At the r2SCAN+rVV10 level, SeOF2 (Pca21) shows a compression modulus of 16 GPa.